| Formula | Symmetry | Functional | Result |
|---|---|---|---|
| HgCd3ZnTe5 | R3m | PET-OMat-S (machine-learned potential) | unit cell volume (hexagonal axes) 1053 Å³; number of atoms in the cell 30 |
| Li6B2H | P-6m2 | r2SCAN | unit cell volume (Z = 1) 127.3 Å³ |